Simulation summary

Task: estimate the r2SCAN+rVV10 result for Sb2TeSe2(0001) [R3m] with a SrSn(010) [Cmcm] overlayer.
Answer: shortest distance across the interface 3.22 Å

Task: estimate the r2SCAN+rVV10 result for Rb2Se(111) [Fm-3m] with an Al(111) [Fm-3m] overlayer.
Answer: shortest distance across the interface 2.72 Å and interface dipole potential 3.29 eV

Task: estimate the r2SCAN+rVV10 result for RbDyO2(10-14) [R-3m] with a TiRu(110) [Pm-3m] overlayer, coincidence cell 2.
Answer: shortest distance across the interface 1.92 Å and interface dipole potential 3.71 eV

Task: estimate the r2SCAN+rVV10 result for CuInSe2(101) [I-42d] with a SiO2(10-10) [P3_221] overlayer.
Answer: shortest distance across the interface 2.00 Å

Q: What does r2SCAN+rVV10 give for AgInS2(101) [I-42d] with a SiO2(10-10) [P3_221] overlayer?
A: The shortest distance across the interface is 1.98 Å.

Q: What does r2SCAN+rVV10 give for P-3m1 PtTe2(0001) on R-3m NaInSe2(10-11)?
A: The shortest distance across the interface is 3.04 Å and the interface dipole potential is 0.457 eV.

Task: estimate the r2SCAN+rVV10 result for Pm-3m Rb3AuO(100) on I4mm BaSrTi2O6(110) [perovskite (100)], fit 2.
Answer: shortest distance across the interface 1.74 Å

Q: What does r2SCAN+rVV10 give for MgSe(100) [Fm-3m] with a ZrW2(100) [Fd-3m] overlayer?
A: The shortest distance across the interface is 2.69 Å and the interface dipole potential is 0.84 eV.

Task: estimate the r2SCAN+rVV10 result for YCuS2(100) [Pnma] with a CuSe2(101) [Pnnm] overlayer.
Answer: shortest distance across the interface 2.89 Å and interface dipole potential -0.310 eV

Q: What does r2SCAN+rVV10 give for Ca3WO6(10-1) [P2_1/c] with a NiSb2(110) [Pnnm] overlayer?
A: The shortest distance across the interface is 1.90 Å and the interface dipole potential is 0.00201 eV.

Q: What does r2SCAN+rVV10 give for BiGaO3(001) [Pcca] with a Mn2Au(001) [I4/mmm] overlayer?
A: The shortest distance across the interface is 1.90 Å and the interface dipole potential is -0.68 eV.

Task: estimate the r2SCAN+rVV10 result for BeO(10-10) [P6_3mc] with a Na(100) [Im-3m] overlayer.
Answer: shortest distance across the interface 2.34 Å and interface dipole potential 0.212 eV

Q: What does r2SCAN+rVV10 give for AlP(110) [F-43m] with a Sc2C(01-11) [P-3m1] overlayer?
A: The shortest distance across the interface is 2.01 Å and the interface dipole potential is -1.33 eV.

Q: What does r2SCAN+rVV10 give for P41212 SiO2(100) on Pm-3m Ca3BiN(110)?
A: The shortest distance across the interface is 1.67 Å.

Task: estimate the r2SCAN+rVV10 result for Ia-3d Y3Al5O12(110) on Pnnm FeSe2(010).
Answer: shortest distance across the interface 2.21 Å

Q: What does r2SCAN+rVV10 give for Fm-3m Al(100) on C2/c MgGeO3(110)?
A: The shortest distance across the interface is 1.87 Å and the interface dipole potential is 0.696 eV.